DFT results

| Formula | Symmetry | Functional | Remark | Result |
|---|---|---|---|---|
| Hg2CdF6 | I4/mmm | r2SCAN+rVV10 | - | unit cell volume (Z = 2) 245.5 Å³ |
| NiZrSi4 | R-3m | r2SCAN+rVV10 | - | unit cell volume (hexagonal axes) 279.5 Å³; number of formula units Z 3 |
| ZrFeO3 | R-3 | PBEsol | not the ground state | unit cell volume (hexagonal axes) 344.4 Å³; number of formula units Z 6 |
| zinc-blende gallium antimonide | - | r²SCAN | - | unit cell volume 230.5 Å³; number of atoms in the cell 8 |
| HgHf3C | Cmcm | r²SCAN | - | unit cell volume (Z = 4) 358.8 Å³ |
| CdMgSe2 | Pna21 | HSE06 | - | unit cell volume 441.8 Å³; number of formula units Z 4; volume per atom 27.61 Å³ |
| CoMo3 | Pm-3n | r²SCAN | - | unit cell volume 116.1 Å³; number of atoms in the cell 8 |
| rock-salt ZrN | Fm-3m | PBEsol | - | unit cell volume 94.42 Å³; number of atoms in the cell 8 |